DFT (r2SCAN) run on Sc3CuPd (space group P2/m) finished: conventional cell volume (10 atoms) = 201.3 Å³
DFT-PBEsol run on InGa4N5 (space group I-4m2) finished: volume of the unit cell = 242.3 Å³, number of atoms in the cell = 20
MACE-MPA-0 (machine-learned potential) run on cubic IrAsSe (space group P213) finished: unit-cell volume (Z = 4) = 216.6 Å³
DFT-PBE run on cubic Laves phase NpRu2 finished: unit cell volume = 417.1 Å³, number of atoms in the cell = 24
r2SCAN+rVV10 run on WO3 (space group R3c) finished: unit cell volume (hexagonal axes) = 309.4 Å³, number of formula units Z = 6
WC run on In3GaSb4 (space group P-43m) finished: unit cell volume = 269.2 Å³, number of formula units Z = 1
PET-OMAD-S (machine-learned potential) run on monoclinic Ti4Fe2O (space group C2/m) finished: unit cell volume = 177.8 Å³, number of atoms in the cell = 14
DFT (r2SCAN) run on Mo3Ga2B4 (space group Pmmm) finished: cell volume V = 105.4 Å³, number of atoms in the cell = 9